crystal & space group & method & volume per atom [A^3/atom] \\
\hline
Mg-Cd-Ni-Ga compound MgCdNi$_4$Ga$_2$ & Cmmm & MACE-MPA-0 (machine-learned potential) & 13.5 \\
Sr-Ni compound SrNi$_3$ & Cmcm & r²SCAN & 18.0 \\